Ge1 Se3 Te2 Y6 in C2/m
functional: r2SCAN+rVV10
mean Y Bader volume: 16.5 Å^3
mean Ge Bader volume: 34.8 Å^3
mean Te Bader volume: 39.1 Å^3
mean Se Bader volume: 32.4 Å^3

Ce4C2Br5 in Immm
functional: r2SCAN+rVV10
ħω_p: 1.45 eV
Fermi velocity vF (rms): 3.34 ×10⁵ m/s
interconnect figure of merit ρλ: 82.3 ×10⁻¹⁶ Ω m²
lowest Drude plasma frequency: 0.21 eV
plasma frequency along the direction where it is highest: 2.36 eV
best-axis ρλ: 32.0 ×10⁻¹⁶ Ω m²

Ge1 O1 Sc4 Se2 in P2/m
functional: r²SCAN
remark: without LO-TO splitting
highest optical phonon frequency at Γ: 327 cm^-1

N1 O1 Sc3 in Fddd
functional: r²SCAN
calculated band gap: 0.00 eV